Simulation summary

layered Cs3Sb2I9 by PBEsol => ΔHf -0.89 eV/atom
In8SeS5Cl6 (Cm) by r2SCAN+rVV10 => ΔHf -0.98 eV/atom
monoclinic Rh2BaSi2 (P21/c, no. 14), Rh_Si + Si_Rh antisite pair, charge: 0 by r²SCAN => site-exchange energy for two neighboring atoms 3.42 eV
clinopyroxene ZnCaGe2O6 (C2/c, no. 15), point defect N_O, Wyckoff position 8f (0.14, 0.03, 0.02), at the chemical potential limit most favorable to the defect by r2SCAN with HSE06 band edges => E_f(q = +2, EF = E_VBM) 1.68 eV, E_f(q = 0, EF = E_VBM) 2.87 eV, E_f(q = -1, EF = E_VBM) 4.64 eV